Computed values

Task: estimate the DFT (PBEsol) result for the (110) surface plane of Zn3Al intermetallic (P4/mmm, No. 123) (5.9 Å thick).
Answer: surface energy 1.11 J/m2

Q: What does r2SCAN meta-GGA give for LaAgAu4Ga2 intermetallic (R-3m, No. 166)?
A: The shear modulus is 23.7 GPa, the Young's modulus is 65.6 GPa, the Poisson ratio is 0.39, the density is 12.1 g/cm³, the hydrostatic bulk modulus is 92.3 GPa and the universal anisotropy index is 2.8.

Q: What does r2SCAN+rVV10 give for a film of rock-salt NdTe (100) on cubic Sc2O3 (100)?
A: The shortest distance across is 2.22 Å and the interface dipole is 0.07 eV.

Q: What does HSE06 hybrid DFT give for V2FeNiSn2 (I-42d)?
A: The computed band gap is 0.72 eV.

Q: What does r2SCAN+rVV10 with HSE06 band edges give for the Cd(Te) defect in magnesium cadmium telluride (MgCdTe2) (Pmn21, No. 31) (2a (0, 0.08, 0.37)) (remark: further charges may be stable)?
A: The unpaired electrons (charge +2) is 0.00, the unpaired electrons (charge 0) is 0.00 and the unpaired electrons (charge -1) is 1.

Q: What does DFT (PBEsol) give for scandium gallium aluminum nitride (ScGaAl2N4) (Pmm2, No. 25) ((001) in-plane biaxial strain of +2%, no out-of-plane cell relaxation)?
A: The energy relative to the unstrained cell is 10.85 meV/atom and the mean in-plane stress, positive in tension is 7.208 GPa.

Q: What does MACE-MPA-0 (machine-learned potential) give for MgLa2CoCu (P4/mmm)?
A: The lowest optical phonon at the zone centre (negative if imaginary) is -36.75 cm⁻¹.

Task: estimate the r2SCAN meta-GGA result for TiRh2Pt5 intermetallic (Pbam, No. 55).
Answer: absorption of a small sphere in water (400 to 700 nm) 8.2 μm²/μm³ and absorption of a small sphere in water (700 to 1350 nm) 2.4 μm²/μm³